* In2MgLi5 (space group R-3m, #166): r2SCAN meta-GGA lowest plasma frequency of any direction 6.23 eV, highest plasma frequency of any direction 6.57 eV, plasma frequency along a 6.57 eV, plasma frequency along b 6.57 eV, plasma frequency along c 6.23 eV, root-mean-square Fermi velocity 9.69 10⁵ m/s
* Ga2Pd2Ca3 (space group Pbcm, #57): r2SCAN meta-GGA lowest plasma frequency of any direction 1.45 eV, highest plasma frequency of any direction 2.92 eV, plasma frequency along a 1.45 eV, plasma frequency along b 2.92 eV, plasma frequency along c 2.04 eV, root-mean-square Fermi velocity 3.25 10⁵ m/s
* Ga3Al4 (space group R-3m): r2SCAN meta-GGA lowest plasma frequency of any direction 8.76 eV, highest plasma frequency of any direction 9.69 eV, plasma frequency along a 9.69 eV, plasma frequency along b 9.69 eV, plasma frequency along c 8.76 eV, root-mean-square Fermi velocity 12.37 10⁵ m/s